## Ba3Au5 (space group Cmcm)
r²SCAN results
total DOS at the Fermi energy calculated with SOC: 0.39 per eV per atom

## SrTaO₃ (space group P4/mbm)
r²SCAN results
reflectance at a wavelength of 450 nm: 5 %
reflectance at a wavelength of 550 nm: 18 %
reflectance at a wavelength of 633 nm: 80 %
reflectance at a wavelength of 650 nm: 84 %